formula; space group; method; remark; result
scheelite-type LuLiF4; -; revPBE+D3; -; unit cell volume (24 atoms) 284.9 Å³
Ca2NbO4; I4/mmm; MACE-MPA-0 (machine-learned potential); -; "unit cell volume (Z = 2) 195.6 Å³; volume per atom 13.97 Å³"
alpha-Li2O; -; PET-MAD-S 1.6+D3(BJ) (machine-learned potential); -; conventional cell volume (12 atoms) 92.81 Å³
rhombohedral Pt7IrRhB; R3m, rhombohedral; r2SCAN; -; cell volume (hexagonal axes, Z = 3) 426.3 Å³
bcc Sn; -; r2SCAN; -; volume of the conventional unit cell (2 atoms) 53.64 Å³
Mn2SeTe; P-6m2; PET-OMat-S (machine-learned potential); -; cell volume (4 atoms) 84.79 Å³
monoclinic Sn2RuCa2; C2/m, monoclinic; r2SCAN; -; "unit-cell volume 513.8 Å³; number of formula units Z 4; volume per atom 25.69 Å³"
monoclinic Ta2O5; C2/m, monoclinic; r2SCAN; doubtful: it relaxed to a cell whose proportions differ from the given one's by over 8%; "cell volume V 244.8 Å³; number of formula units Z 2"
trigonal Sn2Co2Ni; P3m1, trigonal; HSE03; -; "conventional cell volume 75.05 Å³; number of atoms in the cell 5"
monoclinic Nb7Sn3O20; C2/c, monoclinic; r2SCAN; -; "unit cell volume 1552 Å³; number of atoms in the cell 120"
cubic SiSn; Pm-3m, cubic; r2SCAN; -; "unit cell volume 41.74 Å³; number of formula units Z 1; volume per atom 20.87 Å³"
monoclinic InTl3K2Br6; C2, monoclinic; PBEsol; -; "unit-cell volume 842.2 Å³; number of formula units Z 2"
cubic LiCo2Ge; Fm-3m, cubic; r2SCAN; -; volume of the conventional unit cell (16 atoms) 171.7 Å³
orthorhombic In5Tl4Ho; Cmmm, orthorhombic; r2SCAN; -; "cell volume 550.8 Å³; number of formula units Z 2"
rock-salt InTe; -; LDA; -; "conventional cell volume (Z = 4) 225.3 Å³; volume per atom 28.17 Å³"
tetragonal CuBaAs; I41md, tetragonal; PBEsol; -; "unit cell volume 287.3 Å³; number of atoms in the cell 12"
orthorhombic Ti2GeO6; C222, orthorhombic; rigid-ion Morse (force field); -; cell volume V (Z = 2) 332.5 Å³
cubic CoCr3; Pm-3n, cubic; r2SCAN; -; "cell volume V 88.68 Å³; number of formula units Z 2; volume per atom 11.08 Å³"
tetragonal CdSiAs2; P-4m2, tetragonal; LAK; -; volume of the conventional unit cell (4 atoms) 100.7 Å³
tetragonal SnPd9Hf2; P4/mmm, tetragonal; r2SCAN; -; "unit cell volume 190.2 Å³; number of formula units Z 1; volume per atom 15.85 Å³"
tetragonal CuPt12Fe3; P4/mmm, tetragonal; HSE06; not the ground state; "conventional cell volume 234.4 Å³; number of atoms in the cell 16; volume per atom 14.65 Å³"
Cu3Fe(CN)4; Cm; r2SCAN; -; "unit cell volume 359.5 Å³; number of formula units Z 2"
triclinic TcBiO5; P-1, triclinic; r²SCAN+rVV10; -; "conventional cell volume (14 atoms) 223.3 Å³; volume per atom 15.95 Å³"
rhombohedral PdFeRa2O6; R3m, rhombohedral; r²SCAN+U; -; unit-cell volume (hexagonal axes, 60 atoms) 850.8 Å³